* Cu6IrO8Cl [Fm-3m]: r2SCAN Cu-site μ_spin magnitude (incl. SOC) 0.56 μ_B
* intermetallic Cr2IrPt [Pmm2]: r2SCAN Cr-site μ_spin magnitude (incl. SOC) 2.78 μ_B
* intermetallic La5CoPb3 [P6_3/mcm]: r2SCAN Co-site μ_spin magnitude (incl. SOC) 1.11 μ_B
* sodium lithium protactinium selenide Na2Li2PaSe4 [C2/m]: r2SCAN Pa-site μ_spin magnitude (incl. SOC) 0.89 μ_B, total spin moment (SOC included) 0.93 μB per formula unit
* rubidium copper plutonium oxide Rb2CuPu3O12 [P-1]: r2SCAN Cu-site μ_spin magnitude (incl. SOC) 0.62 μ_B, total spin moment (SOC included) 0.87 μB per formula unit